First-principles data

Fe<sub>2</sub>SeS<sub>3</sub> (P2<sub>1</sub>) by r2SCAN+rVV10 => ΔE<sub>f</sub> -0.48 eV atom⁻¹